r2SCAN+rVV10 predicts that Y8As3PSe3 (space group R-3m) has a V$_{zz}$(Se) of 1.60 ×10²¹ V/m² and a Se quadrupolar asymmetry parameter η$_Q$ of 0.25.
DFT (r2SCAN) gives CaAg2Al (space group Pnma) a V$_{zz}$(Ca) of 1.42 ×10²¹ V/m², a Ca quadrupolar asymmetry parameter η$_Q$ of 0.70, an abs(C$_Q$) for Ca of 1.40 MHz, a highest ν$_{NQR}$(Ca) of 0.284 MHz, a V$_{zz}$(Ag) of -9.06 ×10²¹ V/m² and an Ag quadrupolar asymmetry parameter η$_Q$ of 0.82.
DFT (r2SCAN) predicts that InNiLa$_4$ (space group P2$_1$/m) has a V$_{zz}$(Ni) of 6.19 ×10²¹ V/m², a Ni quadrupolar asymmetry parameter η$_Q$ of 0.50, an abs(C$_Q$) for Ni of 24.2 MHz, a highest ν$_{NQR}$(Ni) of 12.6 MHz, a V$_{zz}$(In) of -2.28 ×10²¹ V/m² and an In quadrupolar asymmetry parameter η$_Q$ of 0.58.
DFT (r2SCAN) gives Al$_9$Ir$_3$Zr$_2$ (space group Cmcm) a V$_{zz}$(Zr) of -2.17 ×10²¹ V/m², a Zr quadrupolar asymmetry parameter η$_Q$ of 0.20, an abs(C$_Q$) for Zr of 9.23 MHz and a highest ν$_{NQR}$(Zr) of 2.75 MHz.
DFT (r2SCAN) predicts that zvyagintsevite (PbPd$_3$) has a V$_{zz}$(Pd) of -8.14 ×10²¹ V/m², a Pd quadrupolar asymmetry parameter η$_Q$ of 0.00, an abs(C$_Q$) for Pd of 130 MHz, a highest ν$_{NQR}$(Pd) of 39.0 MHz and a V$_{zz}$(Pb) of 0.00 ×10²¹ V/m².
DFT (r2SCAN) gives Rh$_2$CeNa$_3$Se$_6$ (space group C2/m) a V$_{zz}$(Rh) of 0.46 ×10²¹ V/m² and a Rh quadrupolar asymmetry parameter η$_Q$ of 0.92.
DFT (r2SCAN) gives PuHgAc$_2$O$_8$ (space group P2/m) a V$_{zz}$(Ac) of -32.6 ×10²¹ V/m² and an Ac quadrupolar asymmetry parameter η$_Q$ of 0.38.
DFT (r2SCAN) predicts that CaNi2GeP (space group I4mm) has a V$_{zz}$(Ca) of -0.61 ×10²¹ V/m², a Ca quadrupolar asymmetry parameter η$_Q$ of 0.00, an abs(C$_Q$) for Ca of 0.606 MHz, a highest ν$_{NQR}$(Ca) of 0.130 MHz, a V$_{zz}$(Ni) of -1.10 ×10²¹ V/m² and a Ni quadrupolar asymmetry parameter η$_Q$ of 0.99.
DFT (r2SCAN) gives NbTiYO$_6$ (space group P$\bar{3}$1c) a V$_{zz}$(Y) of -1.25 ×10²¹ V/m², an Y quadrupolar asymmetry parameter η$_Q$ of 0.00, a V$_{zz}$(Ti) of 0.71 ×10²¹ V/m², a Ti quadrupolar asymmetry parameter η$_Q$ of 0.00, an abs(C$_Q$) for Ti of 4.23 MHz and a highest ν$_{NQR}$(Ti) of 0.907 MHz.
r2SCAN+rVV10 predicts that C$_{12}$H$_{10}$CuN$_{12}$ (space group P$\bar{1}$) has a V$_{zz}$(Cu) of -9.17 ×10²¹ V/m², a Cu quadrupolar asymmetry parameter η$_Q$ of 0.29, an abs(C$_Q$) for Cu of 48.8 MHz and a highest ν$_{NQR}$(Cu) of 24.7 MHz.
DFT (r2SCAN) gives LiAm(CN2)2 (space group P21/m) a V$_{zz}$(Li) of 0.15 ×10²¹ V/m², a Li quadrupolar asymmetry parameter η$_Q$ of 0.36, an abs(C$_Q$) for Li of 0.145 MHz and a highest ν$_{NQR}$(Li) of 0.074 MHz.
DFT (r2SCAN) gives CaScZn10 (space group Pmmm) a V$_{zz}$(Ca) of 1.01 ×10²¹ V/m², a Ca quadrupolar asymmetry parameter η$_Q$ of 0.44, an abs(C$_Q$) for Ca of 1.00 MHz, a highest ν$_{NQR}$(Ca) of 0.210 MHz, a V$_{zz}$(Sc) of 1.51 ×10²¹ V/m² and a Sc quadrupolar asymmetry parameter η$_Q$ of 0.45.
DFT (r2SCAN) predicts that Sr3Pt4Sn4 (space group I-43m) has a V$_{zz}$(Sr) of -7.39 ×10²¹ V/m², a Sr quadrupolar asymmetry parameter η$_Q$ of 0.00, an abs(C$_Q$) for Sr of 54.5 MHz, a highest ν$_{NQR}$(Sr) of 9.08 MHz, a V$_{zz}$(Sn) of -2.02 ×10²¹ V/m² and a Sn quadrupolar asymmetry parameter η$_Q$ of 0.00.
r2SCAN+rVV10 predicts that CdMgGeCl$_6$ (space group P4$_2$nm) has a V$_{zz}$(Ge) of -1.44 ×10²¹ V/m², a Ge quadrupolar asymmetry parameter η$_Q$ of 0.66, an abs(C$_Q$) for Ge of 6.83 MHz and a highest ν$_{NQR}$(Ge) of 1.10 MHz.
DFT (r2SCAN) predicts that La$_2$CaSi$_2$ (space group P4/mbm) has a V$_{zz}$(Ca) of 1.01 ×10²¹ V/m², a Ca quadrupolar asymmetry parameter η$_Q$ of 0.00, an abs(C$_Q$) for Ca of 0.999 MHz, a highest ν$_{NQR}$(Ca) of 0.214 MHz, a V$_{zz}$(La) of 10.0 ×10²¹ V/m² and a La quadrupolar asymmetry parameter η$_Q$ of 0.39.
r2SCAN+rVV10 predicts that Sn$_2$Ba$_6$OS (space group Fm$\bar{3}$m) has a V$_{zz}$(S) of 0.00 ×10²¹ V/m².